According to r2SCAN, barium fluorotitanate in R-3m (remark: has imaginary modes; without LO-TO splitting) has an ω_max(Γ) of 618 cm-1.
At the PET-MAD-S 1.6 (machine-learned potential) level, cubic perovskite cesium magnesium trichloride (remark: without LO-TO splitting) shows an ω_max(Γ) of 234 cm-1.
According to PBEsol, Heusler AlRu2Ta in Fm-3m (remark: without LO-TO splitting) has an ω_max(Γ) of 307 cm-1.
According to PBEsol, ZnMgSeS in P1 (remark: without LO-TO splitting) has an ω_max(Γ) of 349 cm-1.
At the MACE-MPA-0 (machine-learned potential) level, AlCu2Au in P4/mmm (remark: without LO-TO splitting) shows an ω_max(Γ) of 247 cm-1.
At the r2SCAN level, Cu2C5NH4SCl in Pc (remark: without LO-TO splitting) shows an ω_max(Γ) of 3185 cm-1.
At the r2SCAN level, BeKP3O9 in P2_12_12_1 (remark: without LO-TO splitting) shows an ω_max(Γ) of 1373 cm-1.
According to SevenNet-0 (machine-learned potential), GaTi5 in Cmmm (+3% [001] uniaxial strain, lateral dimensions fixed) (remark: doubtful: it relaxed to a cell whose proportions differ from the given one's by over 8%; without LO-TO splitting) has an ω_max(Γ) of 165 cm-1.
At the r2SCAN+D3(BJ) level, K3CuO2 in Ibam (remark: without LO-TO splitting) shows an ω_max(Γ) of 531 cm-1.
According to r2SCAN+D3(BJ), Si2STe3 in Cm (remark: without LO-TO splitting) has an ω_max(Γ) of 522 cm-1.
According to SevenNet-0 (machine-learned potential), Mn5ZnGa4 in P4/mmm (remark: without LO-TO splitting) has an ω_max(Γ) of 228 cm-1.
At the PBEsol level, BaSrPtGa in R3m (at 2 GPa) (remark: without LO-TO splitting) shows an ω_max(Γ) of 198 cm-1.
At the r2SCAN+rVV10 level, Bi3RbS5 in Pnma (remark: without LO-TO splitting) shows an ω_max(Γ) of 316 cm-1.
At the PBEsol level, AlSc5N6 in Pmmm (remark: without LO-TO splitting) shows an ω_max(Γ) of 689 cm-1.
At the r2SCAN level, AlIn3SbAs3 in Pmm2 (remark: without LO-TO splitting) shows an ω_max(Γ) of 328 cm-1.
At the PET-OMat-S (machine-learned potential) level, Al4Rh2Ru in Cmmm (remark: without LO-TO splitting) shows an ω_max(Γ) of 363 cm-1.
At the PBEsol level, RuFe2Al3 in P4/mmm (remark: without LO-TO splitting) shows an ω_max(Γ) of 349 cm-1.
According to MACE-MPA-0 (machine-learned potential), CTi2 in P-3m1 (remark: without LO-TO splitting) has an ω_max(Γ) of 522 cm-1.
According to LDA, ZnKSb in F-43m (remark: without LO-TO splitting) has an ω_max(Γ) of 182 cm-1.
According to HSEsol, Co2LaMgP2 in P-3m1 (remark: without LO-TO splitting) has an ω_max(Γ) of 422 cm-1.
According to PBEsol, SnGe3Si6 in Imm2 (-3% biaxial strain in the (100) plane) (remark: without LO-TO splitting) has an ω_max(Γ) of 497 cm-1.
According to r2SCAN, K2B2S7 in C2/c (remark: without LO-TO splitting) has an ω_max(Γ) of 749 cm-1.
At the r2SCAN+U+rVV10 level, Mn3CdBr8 in R-3m (remark: without LO-TO splitting) shows an ω_max(Γ) of 214 cm-1.
At the PET-OMat-S (machine-learned potential) level, Ge3SeTe2 in P3m1 (-1.2% isotropic strain within the (0001) plane) (remark: without LO-TO splitting) shows an ω_max(Γ) of 203 cm-1.
At the PBEsol level, Pd2RbCs3Te4 in C2 (remark: without LO-TO splitting) shows an ω_max(Γ) of 201 cm-1.
According to r2SCAN, PtLaGe3 in I4mm (+3% [001] uniaxial strain, lateral dimensions fixed) (remark: without LO-TO splitting) has an ω_max(Γ) of 218 cm-1.
At the r2SCAN level, HgCaO2 in R-3m (remark: without LO-TO splitting) shows an ω_max(Γ) of 665 cm-1.
According to r2SCAN+U, V4MgO10 in P-1 (remark: without LO-TO splitting) has an ω_max(Γ) of 916 cm-1.
In the lab, VO2 (low-temperature phase, P21/c) shows a highest zone-centre phonon of 710 cm⁻¹ (infrared-active, E perpendicular to a_m, infrared spectroscopy). According to r2SCAN+U, vanadium(IV) oxide(M2) in C2/m (remark: has imaginary modes; without LO-TO splitting) has an ω_max(Γ) of 821 cm-1.
According to r2SCAN, BiTaLi2O6 in R3 (remark: without LO-TO splitting) has an ω_max(Γ) of 792 cm-1.
At the PBEsol level, AgTlGeSe4 in I-4 (remark: without LO-TO splitting) shows an ω_max(Γ) of 265 cm-1.
According to HSE06+D3(BJ), HfWS4 in P-6m2 (keeping the WMoS4 lattice) (remark: without LO-TO splitting) has an ω_max(Γ) of 467 cm-1.